Within DFT-HSE06, the Zn_{Al}–N_{O} complex in α-Al2O3 is found to have an E(2+/0) - E_VBM of 1.66 eV, an E_CBM - E(2+/0) of 6.45 eV, an acceptor ionization energy (0/1−) of 2.04 eV, an E_CBM - E(0/1−) of 6.06 eV, an E(1−/2−) - E_VBM of 3.77 eV and an E_CBM - E(1−/2−) of 4.33 eV.

A V_{O} center in rhombohedral KErO2 in R-3m was studied in DFT-HSE06 (remark: further charges may be stable; 4f levels left out), where its E(2+/1+) - E_VBM equals 2.61 eV, its E_CBM - E(2+/1+) equals 3.03 eV, its E(1+/0) - E_VBM equals 4.17 eV and its donor ionization energy (1+/0) equals 1.47 eV.

Within DD-RSH-CAM, interstitial Li in B in Pnnm is found to have an E(1+/0) - E_VBM of 2.07 eV and a donor ionization energy (1+/0) of 0.04 eV.

A Mg_{Cu} center in monoclinic Cu2Ga2SeS3 in C2 was studied in r2SCAN with HSE06 band edges, where its E(1+/0) - E_VBM equals 1.91 eV and its donor ionization energy (1+/0) equals 0.02 eV.